r2SCAN run on SrLa2Ga6 in P6/mmm finished: formation energy per atom = -0.7 eV atom⁻¹
r²SCAN+rVV10 run on Cu2Mn3GaO8 in P4_32_12 finished: formation energy per atom = -1.8 eV atom⁻¹
r2SCAN run on Cs2MgBe2S4 in C2/m finished: formation energy per atom = -1.4 eV atom⁻¹
PET-OMat-S (machine-learned potential) run on RbCsAu4P2 in I-4m2 finished: formation energy per atom = -0.5 eV atom⁻¹
PBEsol run on AuIn4 in I4_1/a finished: formation energy per atom = -0.1 eV atom⁻¹
HSE06 run on Co4Pd3Ni3 in P3m1 finished: formation energy per atom = -0.1 eV atom⁻¹
LDA run on Pb3SnO in Pm-3m (remark: doubtful: it includes the strain energy of another functional's geometry) finished: formation energy per atom = -0.4 eV atom⁻¹
r2SCAN run on Mg3NbN3F in Pm-3m finished: formation energy per atom = -1.6 eV atom⁻¹